Calculated properties

Calculations on BaMgGe (P4/nmm, tetragonal) with PBEsol yield a unit cell volume of 167.7 Å³, a number of atoms in the cell of 6 and a volume per atom of 27.95 Å³. Calculations on A-type Y$_2$O$_3$ with PBE yield a unit cell volume (5 atoms) of 68.71 Å³.